Simulation summary

Calculations on amorphous Co69Nb17W14 with r²SCAN (remark: a learned potential made the glass; this method failed its lab check) yield a κph at 300 K of 0.70 W/m·K.

Calculations on amorphous Fe79Si7B14 alloy (at.%) with r²SCAN (remark: a learned potential made the glass; this method failed its lab check) yield a κph at 300 K of 0.97 W/m·K.